Calculated properties

crystal	symmetry	case	method	remark	solution energy E_sol (elemental solute reference) [eV]
Ti5Al2C3 MAX phase	-	isolated Ir solute atom	r²SCAN	it replaces Al; with a chemical potential of -0.78 eV for the replaced atom	-0.50
Mn7Pd9	I4/mmm, No. 139	isolated Sn solute atom	r²SCAN	it replaces Mn; with a chemical potential of -0.88 eV for the replaced atom	-1.16